First-principles data

Hf3Fe2Ru (No. 123) by r2SCAN => density of states at the Fermi level 0.23 per eV per atom
CaCo2GeP (No. 107) by r2SCAN => density of states at the Fermi level 0.45 per eV per atom
NbNi3Pt4 (No. 139) by r2SCAN => density of states at the Fermi level 0.69 per eV per atom
Sc3PtAl3Sn2 (No. 189) by r2SCAN => density of states at the Fermi level 0.53 per eV per atom
FePd6Bi (P4/mmm) by r2SCAN => density of states at the Fermi level 0.39 per eV per atom
BaPtAgSb2 (No. 129) by r²SCAN+rVV10 => density of states at the Fermi level 0.29 per eV per atom
CaZnSn (No. 194) by r2SCAN => density of states at the Fermi level 0.094 per eV per atom
NbCrPd6 (No. 123) by r2SCAN => density of states at the Fermi level 0.41 per eV per atom
BaSrSb2 (No. 8) by r²SCAN+rVV10 => density of states at the Fermi level 0.12 per eV per atom
Ce2Pt4BeSi3 (No. 115) by r2SCAN => density of states at the Fermi level 0.73 per eV per atom
Sc3AuN (No. 167) by r2SCAN => density of states at the Fermi level 0.75 per eV per atom
Y4GaGeN (Cmcm) by r2SCAN => density of states at the Fermi level 0.12 per eV per atom
Mg2HfNbN4 (P2/m) by r2SCAN => density of states at the Fermi level 0.22 per eV per atom
Sr3Cu2Ge4 (No. 12) by r2SCAN => density of states at the Fermi level 0.40 per eV per atom
Hf6IrSe2 (No. 189) by r2SCAN => density of states at the Fermi level 0.48 per eV per atom
Hf4InSnC2 (P-6m2) by r2SCAN => density of states at the Fermi level 0.31 per eV per atom
Zr2Ge (No. 62) by r2SCAN => density of states at the Fermi level 0.69 per eV per atom
YIr4B4 (No. 86) by r2SCAN => density of states at the Fermi level 0.24 per eV per atom
Gd2AsCl2 (No. 164) by r²SCAN+rVV10 => density of states at the Fermi level 0.30 per eV per atom
RuRh4Ga5 (No. 123) by r2SCAN => density of states at the Fermi level 0.23 per eV per atom
V4ZnSnC2 (No. 187) by r2SCAN => density of states at the Fermi level 0.41 per eV per atom
YTi4N6 (No. 63) by r2SCAN => density of states at the Fermi level 0.16 per eV per atom
Ni3Pd5 (No. 123) by r2SCAN => density of states at the Fermi level 1.01 per eV per atom
Cr2Ni9Ge (No. 123) by r2SCAN => density of states at the Fermi level 1.02 per eV per atom